| formula | space group | case | theory | remark | result |
|---|---|---|---|---|---|
| monoclinic CaAl2SiO6 | Cc | Li substituting for Ca | r²SCAN with HSE06 band edges | further charges may be stable | emission FWHM at 300 K for electron capture in charge state 0 0.80 eV |
| orthorhombic Mg3Rh5Si6 | Pmmn | - | r²SCAN | - | ε′(633 nm) -3.1; optical dielectric constant (imaginary part, 633 nm) 15 |